Computed values

tetragonal KBH₄ by DFT-HSE06 -> volume of the unit cell (Z = 2) 147.8 Å³
Cs₂CdGeSe₄ (I-42m, #121) by HSE06+D3 -> unit cell volume 487.7 Å³, number of formula units Z 2
NaAcOCl2 (P4/nmm) by DFT-r2SCAN -> unit cell volume (Z = 2) 227.8 Å³
SnSiO₄ (C2, #5) by MACE-MPA-0 (machine-learned potential) -> unit cell volume 470.6 Å³, number of formula units Z 4